defect chalcopyrite Ga2Te4Zn (space group I-4, no. 82), tellurium vacancy defect, in the growth that favours it most by r2SCAN+rVV10 with HSE06 band edges -> defect formation energy E^f for a mid-gap Fermi level 1.98 eV